| formula | symmetry | functional | remark | result |
|---|---|---|---|---|
| As2O2Sr5 | Ima2, no. 46 | DFT-r2SCAN | - | unit cell volume (36 atoms) 968.8 Å³ |
| EuZnGeS4 | Fddd | DFT (LDA) | - | volume of the conventional unit cell (Z = 32) 4639 Å³ |
| pyrophanite (MnTiO3) | R-3 | MACE-MPA-0 (machine-learned potential) | - | volume of the unit cell (hexagonal axes, 30 atoms) 342.7 Å³ |
| Pb2ZrTiO6 | Fm-3m | r²SCAN+rVV10 | - | unit cell volume 522.5 Å³; number of atoms in the cell 40 |
| ordered Ga0.75Al0.25P | I-42m, no. 121 | PET-OMAD-S (machine-learned potential) | - | volume of the unit cell 323.2 Å³; number of atoms in the cell 16 |
| Ni2O3Pb | Cmmm, no. 65 | DFT (LDA) | doubtful | cell volume (Z = 2) 154.7 Å³ |
| Sr3VPO8 | R3m | PET-OMAD-S (machine-learned potential) | - | cell volume V (hexagonal axes) 516.2 Å³; number of formula units Z 3 |
| H2HfS | R-3m, no. 166 | r²SCAN+D3(BJ) | - | unit-cell volume (hexagonal axes) 282.8 Å³; number of atoms in the cell 24 |
| Eu2AsI | R-3m | DFT-r2SCAN | - | volume of the unit cell (hexagonal axes) 400.0 Å³; number of atoms in the cell 12; volume per atom 33.33 Å³ |
| As2K2Pt | Cmcm, no. 63 | DFT-PBEsol | - | unit cell volume (Z = 4) 546.7 Å³; volume per atom 27.33 Å³ |
| Zr4Si4Te2SeS | I4mm | PET-OMat-S (machine-learned potential) | - | volume of the unit cell (24 atoms) 489.2 Å³ |
| O5TaV | P2/m, no. 10 | revPBE | - | conventional cell volume 233.1 Å³; number of atoms in the cell 14 |
| AlAs2Ga | P3m1, no. 156 | GFN1-xTB (tight binding) | - | cell volume V 273.6 Å³; number of formula units Z 3; volume per atom 22.80 Å³ |
| Cl4FeGd2Sc2 | Cc, no. 9 | DFT-r2SCAN | - | volume of the unit cell 878.0 Å³; number of atoms in the cell 36; volume per atom 24.39 Å³ |
| AlGaN2 | Cm, no. 8 | MACE-MPA-0 (machine-learned potential) | - | cell volume V 268.4 Å³; number of formula units Z 6 |
| Sb2SeTe2 | Cm, no. 8 | rev-vdW-DF2 | - | conventional cell volume (Z = 4) 619.6 Å³; volume per atom 30.98 Å³ |
| Cs2RbIrO6 | Fm-3m | DFT (LDA) | - | volume of the conventional unit cell 706.7 Å³; number of atoms in the cell 40 |
| MoS9W2 | Cmmm, no. 65 | DFT-PBEsol | - | cell volume (24 atoms) 654.4 Å³ |
| Cl5MoTl | P-1, no. 2 | r²SCAN+U+rVV10 | - | unit cell volume 361.6 Å³; number of formula units Z 2; volume per atom 25.83 Å³ |
| BaNpPdTe3 | P21/m, no. 11 | r²SCAN+rVV10 | - | volume of the conventional unit cell 403.2 Å³; number of formula units Z 2 |
| paraelectric LiO3Ta | - | PBE+rVV10L | - | volume of the unit cell (hexagonal axes) 323.9 Å³; number of atoms in the cell 30 |
| Ba5CmO6 | C2/m, no. 12 | DFT-r2SCAN | - | cell volume 479.3 Å³; number of atoms in the cell 24 |
| Cs2F5RbSr | Immm, no. 71 | DFT-r2SCAN | - | cell volume (18 atoms) 440.8 Å³; volume per atom 24.49 Å³ |
| Al4As4CdS | R3m, no. 160 | r²SCAN+rVV10 | - | unit cell volume (hexagonal axes, Z = 3) 692.1 Å³ |
| MnCoSn | Cmcm | DFT-PBEsol | - | volume of the conventional unit cell 168.0 Å³; number of atoms in the cell 12; volume per atom 14.00 Å³ |
| La2O7Zr2 | C2/m, no. 12 | DFT-r2SCAN | - | unit cell volume 401.1 Å³; number of formula units Z 2 |
| AsGa3InN3 | Cm, no. 8 | PET-OMAD-S (machine-learned potential) | - | unit cell volume 259.9 Å³; number of formula units Z 2; volume per atom 16.25 Å³ |
| alpha-AlCaF5 | C2/c, no. 15 | DFT-r2SCAN | - | volume of the conventional unit cell (28 atoms) 365.7 Å³; volume per atom 13.06 Å³ |
| GaSe | F-43m | PBEsol+D3(BJ) | - | conventional cell volume (8 atoms) 216.4 Å³ |
| BaO3V | I4/mcm, no. 140 | r²SCAN+U | - | cell volume 249.0 Å³; number of atoms in the cell 20 |
| BGa4P4Sb | R3m, no. 160 | PET-MAD-S 1.6 (machine-learned potential) | - | cell volume V (hexagonal axes, 30 atoms) 597.4 Å³ |
| NSr | C2/m, no. 12 | SevenNet-0 (machine-learned potential) | - | volume of the conventional unit cell (16 atoms) 350.5 Å³ |